Simulation summary

Task: estimate the r2SCAN+D3(BJ) result for ZrPdSi [Pnma, #62].
Answer: unit cell volume (12 atoms) 193.9 Å³

Task: estimate the optB86b-vdW result for CdAl7 [P4/mmm].
Answer: unit cell volume 138.5 Å³ and number of formula units Z 1

Task: estimate the r2SCAN+D3(BJ)-ATM result for SrMg2O3 [Immm, #71].
Answer: unit cell volume (12 atoms) 145.1 Å³

Q: What does GFN1-xTB (tight binding) give for hcp Ru [P63/mmc]?
A: The unit cell volume is 28.14 Å³, the number of atoms in the cell is 2 and the volume per atom is 14.07 Å³.

Task: estimate the PET-OMAD-S (machine-learned potential) result for KNaGe7 [P3m1].
Answer: unit cell volume 191.1 Å³ and number of atoms in the cell 9

Q: What does PET-OMat-S (machine-learned potential) give for Ta2RuN [P-6m2, #187]?
A: The unit cell volume is 54.76 Å³ and the number of atoms in the cell is 4.

Q: What does r2SCAN give for HfZr2VN2 [Amm2, #38]?
A: The unit cell volume is 173.7 Å³ and the number of formula units Z is 2.

Q: What does r2SCAN give for Ta6O [Fddd, #70]?
A: The unit cell volume is 911.7 Å³, the number of formula units Z is 8 and the volume per atom is 16.28 Å³.

Task: estimate the PBE+D3(BJ) result for ordered SnSSe0.5Te0.5 [P3m1, #156] (remark: doubtful).
Answer: unit cell volume 151.3 Å³, number of atoms in the cell 6 and volume per atom 25.22 Å³

Q: What does vdW-DF3-opt2 give for RuIn3 [P4_2/mnm, #136]?
A: The unit cell volume (16 atoms) is 360.5 Å³ and the volume per atom is 22.53 Å³.

Task: estimate the r2SCAN result for Sr2ScPd4Sb3 [P-4m2].
Answer: unit cell volume 230.4 Å³, number of atoms in the cell 10 and volume per atom 23.04 Å³

Task: estimate the r2SCAN result for Ca10AlTi8NbSi10O50 [P-1, #2].
Answer: unit cell volume 920.0 Å³ and number of formula units Z 1